Calculated properties

| formula | symmetry | functional | result |
|---|---|---|---|
| VTiO4 | Pc | r2SCAN+U | unit-cell volume 120.8 Å³; number of atoms in the cell 12 |
| Na2GeS3 | Cc | r2SCAN+rVV10 | unit-cell volume (Z = 4) 541.4 Å³; volume per atom 22.56 Å³ |
| T′-phase CuLa2O4 | - | r2SCAN+U | unit-cell volume 201.7 Å³; number of formula units Z 2 |
| RuAu3P3 | P21/c | r2SCAN+rVV10 | unit-cell volume (Z = 8) 928.5 Å³; volume per atom 16.58 Å³ |
| Li14MnCuO9 | P3 | PBEsol | unit-cell volume (Z = 1) 226.2 Å³ |
| Cd2Zr4N | Fd-3m | r2SCAN+rVV10 | unit-cell volume 2091 Å³; number of atoms in the cell 112 |
| NiPdB2 | Pmn2_1 | optB86b-vdW | unit-cell volume (8 atoms) 74.09 Å³; volume per atom 9.262 Å³ |
| SnMgSi2O7 | C2 | PBE | unit-cell volume (Z = 2) 255.6 Å³ |
| Nb3NiO8 | Cm | MACE-MPA-0 (machine-learned potential) | unit-cell volume 331.6 Å³; number of formula units Z 2 |
| ZnBaGe2O6 | R-3 | MACE-MPA-0 (machine-learned potential) | unit-cell volume (hexagonal axes) 441.0 Å³; number of formula units Z 3 |
| ScYBr4Cl2 | C2/m | r2SCAN+rVV10 | unit-cell volume (Z = 2) 484.6 Å³ |
| Hf4SiC | Imma | PET-OMAD-S (machine-learned potential) | unit-cell volume 448.3 Å³; number of formula units Z 4; volume per atom 18.68 Å³ |